DFT results

Cd2Zn2TeSe3 in C2, neutral Zn vacancy, Zn-rich; r2SCAN+rVV10; defect formation energy 3.27 eV
orthorhombic TaInO4 in Pnc2, neutral oxygen self-interstitial (O_i), pure-element reservoirs, 24-atom supercell; r²SCAN; defect formation energy 2.00 eV